According to DD-RSH-CAM, the point defect H_i in Sr2P2S6 (P21/c) has a transition level above valence band (+1/-1) of 2.82 eV and a transition level below conduction band (+1/-1) of 2.27 eV.
According to HSE06, the point defect Al_Sn in CdSnF6 (R-3) (remark: further charges may be stable) has a transition level above valence band (0/-1) of 1.65 eV and a transition level below conduction band (0/-1) of 4.61 eV.
At the DD-RSH-CAM level, the point defect Cd_Te in Mg3CdTe4 (P-43m) (remark: further charges may be stable) shows a transition level above valence band (+4/+2) of 0.36 eV, a transition level below conduction band (+4/+2) of 2.98 eV, a transition level above valence band (+2/+1) of 1.93 eV, a transition level below conduction band (+2/+1) of 1.41 eV, a transition level above valence band (+1/0) of 2.01 eV and a transition level below conduction band (+1/0) of 1.33 eV.
According to r2SCAN+rVV10 with HSE06 band edges, the point defect Nb_Th in TlCuThSe3 (Cmcm) has a transition level above valence band (+1/0) of 0.90 eV, a transition level below conduction band (+1/0) of 1.36 eV, a transition level above valence band (0/-1) of 1.27 eV, a transition level below conduction band (0/-1) of 0.98 eV, a transition level above valence band (-1/-2) of 1.90 eV and a transition level below conduction band (-1/-2) of 0.36 eV.
According to HSE06, the point defect Si_Al in Sr3Al2As4 (C2/c) has a transition level above valence band (+1/0) of 1.47 eV, a transition level below conduction band (+1/0) of 0.31 eV, a transition level above valence band (0/-1) of 1.54 eV and a transition level below conduction band (0/-1) of 0.23 eV.
According to HSE06, Mg_B–B_N in h-boron nitride (P63/mmc) has a transition level above valence band (+2/+1) of 2.09 eV, a transition level below conduction band (+2/+1) of 3.46 eV, a transition level above valence band (+1/0) of 2.64 eV, a transition level below conduction band (+1/0) of 2.91 eV, a transition level above valence band (0/-1) of 2.91 eV and a transition level below conduction band (0/-1) of 2.64 eV.
At the HSE06 level, the point defect Cu_i in lithium hydride (Fm-3m) shows a transition level above valence band (+1/0) of 3.95 eV and a transition level below conduction band (+1/0) of 0.02 eV.
At the PBE0 level, the point defect Y_Zr in zircon (ZrSiO4) shows a transition level above valence band (+1/0) of 0.41 eV and a transition level above valence band (0/-1) of 0.66 eV.
At the HSE06 level, the point defect W_Ta in BaTaF7 (Pa-3) shows a transition level above valence band (+1/0) of 4.69 eV, a transition level below conduction band (+1/0) of 3.37 eV, a transition level above valence band (0/-1) of 6.09 eV and a transition level below conduction band (0/-1) of 1.97 eV.
According to PBE0, Ta on Hf's site next to Y on Hf's site in HfZrO4 (Pc) (an ordered alloy) (remark: some electrons of Ta_Hf–Y_Hf(-4) may be the host's own; some electrons of Ta_Hf–Y_Hf(-5) may be the host's own; Ta_Hf–Y_Hf(-5) may not be converged) has a transition level above valence band (-4/-5) of 5.91 eV.
According to HSE06, the point defect Va_Si in SrSnSi3O9 (P-6c2) has a transition level above valence band (+2/+1) of 1.27 eV, a transition level below conduction band (+2/+1) of 4.45 eV, a transition level above valence band (+1/0) of 1.72 eV, a transition level below conduction band (+1/0) of 4.00 eV, a transition level above valence band (0/-1) of 2.77 eV and a transition level below conduction band (0/-1) of 2.96 eV.
According to r2SCAN, Zr_Al–Sc_Al in aluminum nitride has a transition level above valence band (+1/0) of 3.76 eV and a transition level above valence band (0/-1) of 4.21 eV.
According to r2SCAN with HSE06 band edges, the point defect Sn_Bi in BiCuW2O8 (P-1) has a transition level above valence band (+1/-1) of 1.01 eV and a transition level below conduction band (+1/-1) of 1.34 eV.
At the DD-RSH-CAM level, the point defect Va_O in lanthanum oxytelluride (I4/mmm) (remark: further charges may be stable) shows a transition level above valence band (+2/+1) of 1.07 eV, a transition level below conduction band (+2/+1) of 1.99 eV, a transition level above valence band (+1/0) of 2.18 eV and a transition level below conduction band (+1/0) of 0.88 eV.
At the HSE06 level, the point defect N_O in bismuth scandate (R3c) (remark: further charges may be stable) shows a transition level above valence band (+3/-1) of 1.40 eV and a transition level below conduction band (+3/-1) of 2.89 eV.
At the HSE06 level, the point defect K_Ba in BaCaZnP2 (Cmc21) shows a transition level above valence band (0/-1) of 0.03 eV and a transition level below conduction band (0/-1) of 1.17 eV.
According to HSE06, the point defect Va_Bi in La4Bi2S9 (Pnma) (Wyckoff position 4c at (0.43, 0.25, 0.44)) has a transition level above valence band (-1/-3) of 1.04 eV and a transition level below conduction band (-1/-3) of 0.67 eV.
According to HSE06, F on O's site in Ba(OH)Br (Pnma) has a transition level above valence band (+1/-1) of 3.77 eV and a transition level below conduction band (+1/-1) of 1.98 eV.
According to r2SCAN with HSE06 band edges, the point defect F_O in Zn3InGaO6 (R3m) (site at 0 0 0.57, multiplicity 3, Wyckoff letter a) has a transition level above valence band (+1/0) of 2.77 eV and a transition level below conduction band (+1/0) of 0.03 eV.
According to HSE06, the point defect Ga_Mg in inverse spinel magnesium gallate (Imma) has a transition level above valence band (+1/0) of 4.51 eV and a transition level below conduction band (+1/0) of 0.04 eV.
At the DD-RSH-CAM level, the point defect Cu_Mg in CsMgH3 (R-3m) (Wyckoff position 6c at (0, 0, 0.38)) (remark: further charges may be stable) shows a transition level above valence band (0/-1) of 3.41 eV and a transition level below conduction band (0/-1) of 1.60 eV.
At the DD-RSH-CAM level, the point defect Bi_Ti in anatase titanium dioxide (I41/amd) shows a transition level above valence band (+1/-1) of 3.04 eV and a transition level below conduction band (+1/-1) of 1.61 eV.
According to DD-RSH-CAM, the point defect I_Se in ScSiSe3 (R-3) has a transition level above valence band (+1/0) of 2.26 eV and a transition level below conduction band (+1/0) of 0.11 eV.
According to HSE06, the point defect H_i in Y6SeO12 (R-3) has a transition level above valence band (+1/-1) of 2.53 eV and a transition level below conduction band (+1/-1) of 1.39 eV.